First-principles data

crystal & symmetry & functional & calculated band gap [eV] \\
\hline
KSi & P3m1 & HSEsol & 0.00 \\
Si4N4SO & Cm & HSE & 6.06 \\